Computed values

Rb3La2H6 (P-3m1, trigonal); PBE; E_form -0.28 eV atom⁻¹